* Zr3As in P42/n: r²SCAN partial DOS of Zr 4d states at E_F per eV and Zr atom 0.78, partial DOS of As 4s states at E_F per eV and As atom 0.008, partial DOS of As 4p states at E_F per eV and As atom 0.084
* zuktamrurite (FeP2), V_P center: r2SCAN with HSE06 band edges emission bandwidth at 300 K for hole capture by a center of charge 0 0.27 eV